DFT results

According to r2SCAN with HSE06 band edges, Nb5Te4 on InP(110) (remark: this method failed its lab check) has a Schottky barrier to the conduction band of 0.66 eV and a Schottky barrier to the valence band of 0.68 eV.